DFT results

## InNd4SbS9 (space group P43212)
PBE results
unit cell volume (Z = 8): 2950 Å³

## PdMnF6 (space group Fm-3m)
r2SCAN+U results
cell volume (32 atoms): 485.4 Å³

## CuIr2Zr (space group P4/mmm)
PBEsol results
unit cell volume (Z = 1): 59.21 Å³

## Cu4AgPt3 (space group Pmm2)
PET-MAD-S 1.6 (machine-learned potential) results
volume of the unit cell (8 atoms): 111.0 Å³
volume per atom: 13.87 Å³